Simulation summary

| formula | space group | functional | remark | result |
|---|---|---|---|---|
| Ag$_3$Ni | P$\bar{6}$m2 | EAM (force field) | - | unit-cell volume 63.59 Å³; number of formula units Z 1 |
| CuAlS$_2$ (copper aluminum disulfide) | R$\bar{3}$m | PBE+D3(BJ) | - | volume of the unit cell (hexagonal axes) 217.9 Å³; number of atoms in the cell 12 |
| Br$_4$Cs$_2$Hg$_2$Sn | I4/mmm | r2SCAN+rVV10 | - | volume of the conventional unit cell 627.1 Å³; number of formula units Z 2; volume per atom 34.84 Å³ |
| AlInN$_8$Sc$_6$ | P2 | GGA-PBEsol | - | unit cell volume 176.8 Å³; number of formula units Z 1 |
| Be$_3$Hg$_4$Se$_2$Te$_5$ | R3m | HSE | - | unit-cell volume (hexagonal axes) 1174 Å³; number of atoms in the cell 42 |
| Li$_2$MgS$_2$Se$_2$Zr | P2/m | GGA-PBEsol | - | volume of the conventional unit cell 149.9 Å³; number of formula units Z 1; volume per atom 18.73 Å³ |
| Cd$_2$O$_8$SSe | Amm2 | MACE-MPA-0 (machine-learned potential) | - | unit cell volume 350.5 Å³; number of formula units Z 2 |
| Pt$_3$Tl | Pm$\bar{3}$m | optPBE-vdW | - | unit cell volume 69.99 Å³; number of formula units Z 1 |
| tetragonal Ti₂SiPTe₂ | P4̄m2 | rVV10 | - | conventional cell volume (6 atoms) 125.6 Å³ |
| FeHfIr$_2$ | P4/mmm | HSE | doubtful: the cell isn't fully relaxed | unit cell volume 61.65 Å³; number of formula units Z 1 |
| AgAuBr$_4$ | C2/c | rev-vdW-DF2 | - | unit cell volume 664.6 Å³; number of atoms in the cell 24 |
| Rh4CuAl5 | P-6m2 | MACE-MPA-0 (machine-learned potential) | - | volume of the conventional unit cell (10 atoms) 140.2 Å³ |
| CuFO$_3$S | Pbca | HSE06+D3 | - | cell volume 696.5 Å³; number of formula units Z 8 |
| Hf$_2$Te$_8$TiW | C2/m | r2SCAN+rVV10 | - | conventional cell volume 679.4 Å³; number of formula units Z 2 |
| As$_6$CdSb$_2$Si$_4$Zn$_3$ | P1 | SevenNet-0 (machine-learned potential) | - | cell volume (16 atoms) 388.4 Å³ |
| GePbSe$_3$ | Cm | LDA | - | conventional cell volume (20 atoms) 527.2 Å³ |